Within r2SCAN+rVV10, Bi (Cmcm, orthorhombic) is found to have a cell volume (8 atoms) of 269.3 Å³. Hf4Zr2CO2 (C2/m, monoclinic) was studied in SevenNet-0 (machine-learned potential), where its cell volume (Z = 2) equals 287.6 Å³. KNiRhCl6 (potassium nickel rhodium chloride) (P-31m, trigonal) was studied in rev-vdW-DF2, where its cell volume equals 445.5 Å³ and its number of atoms in the cell equals 18. Within r2SCAN, LiRuO3 (lithium ruthenium oxide) (R-3, rhombohedral) is found to have a cell volume (hexagonal axes) of 316.8 Å³ and a number of atoms in the cell of 30. HfZr2Se6 (hafnium zirconium selenide) (Immm, orthorhombic) was studied in MACE-MPA-0 (machine-learned potential) (remark: doubtful: it relaxed to a cell whose proportions differ from the given one's by over 8%), where its cell volume equals 418.5 Å³ and its number of atoms in the cell equals 18. Eu2TiO4 (I4/mmm) was studied in r2SCAN, where its cell volume equals 185.9 Å³ and its number of atoms in the cell equals 14. RuCoNiSi6 (P3m1) was studied in PET-OMat-S (machine-learned potential), where its cell volume equals 124.1 Å³, its number of formula units Z equals 1 and its volume per atom equals 13.79 Å³. Within LDA, YLiSTe (R-3m, rhombohedral) is found to have a cell volume (hexagonal axes) of 564.5 Å³ and a number of atoms in the cell of 24. In4Al2AsP5 (P3m1, trigonal) was studied in r2SCAN, where its cell volume (Z = 1) equals 292.1 Å³. cubic Cu3N was studied in r2SCANh, where its cell volume (4 atoms) equals 54.52 Å³ and its volume per atom equals 13.63 Å³. Mn7SiO12 (I41/acd) was studied in BLYP, where its cell volume equals 1749 Å³ and its number of formula units Z equals 8. Cu2CdO4 (copper cadmium oxide) (Fd-3m, cubic) was studied in r2SCAN, where its cell volume equals 629.4 Å³ and its number of atoms in the cell equals 56.